compound; symmetry; theory; cell volume (14 atoms) [Å³]
KU2Pt4; Immm; r2SCAN meta-GGA; 323.5